Computed values

formula	symmetry	theory	result
nickel ruthenium phosphide NiRu3P4	Pm, No. 6	DFT (r2SCAN)	unit cell volume (Z = 1) 106.3 Å³; volume per atom 13.29 Å³
intermetallic V6RuCo	Pm-3, No. 200	DFT (PBEsol)	cell volume V (8 atoms) 100.9 Å³
Fe2Co3Ga	P2/m	MACE-MPA-0 (machine-learned potential)	volume of the unit cell (Z = 1) 70.74 Å³
intermetallic La2PtAuZn4	Amm2, No. 38	r2SCAN+SOC	cell volume V 321.4 Å³; number of atoms in the cell 16
1T-VSe2	P-3m1	revTPSS	unit-cell volume (3 atoms) 60.33 Å³; volume per atom 20.11 Å³
vanadium molybdenum oxide V3MoO6	R3, No. 146	r2SCANh	unit-cell volume (hexagonal axes) 311.4 Å³; number of atoms in the cell 30
Sc2Te3	R-3c	AM05	cell volume V (hexagonal axes, 30 atoms) 890.3 Å³; volume per atom 29.68 Å³
BeZn4Se2Te3	R3m	DFT (r2SCAN)	cell volume (hexagonal axes) 750.7 Å³; number of atoms in the cell 30
PdMnO2	R-3m	DFT (r2SCAN)	volume of the conventional unit cell (hexagonal axes, Z = 3) 138.5 Å³
ScB5N6	P3m1, No. 156	PBE+D3(BJ)	unit cell volume 126.4 Å³; number of atoms in the cell 12; volume per atom 10.53 Å³
Na2MgSbH	P4/mmm, No. 123	PET-MAD-S 1.6 (machine-learned potential)	unit cell volume (5 atoms) 95.35 Å³; volume per atom 19.07 Å³
Ga3Sb3Te4Se2	P-1, No. 2	DFT (r2SCAN)	unit cell volume (12 atoms) 335.9 Å³
intermetallic PmPd6Bi	Fm-3m, No. 225	DFT (PBEsol)	unit-cell volume 544.3 Å³; number of atoms in the cell 32
Gd2SSe2	P-6m2	MACE-MPA-0 (machine-learned potential)	unit cell volume (Z = 1) 154.1 Å³
barium strontium zirconium oxide BaSrZr2O6	P4/mmm, No. 123	PET-OMat-S (machine-learned potential)	unit cell volume 148.6 Å³; number of atoms in the cell 10; volume per atom 14.86 Å³
zirconium lead telluride Zr5Pb3Te	P6_3/mcm, No. 193	DFT (r2SCAN)	cell volume (Z = 2) 419.4 Å³